DFT results

crystal, space group, functional, E_f [eV per atom]
AgZn₂F₅, Cmcm, r2SCAN+rVV10, -2.22
Ti2InAl, Pmmn, DFT-r2SCAN, -0.29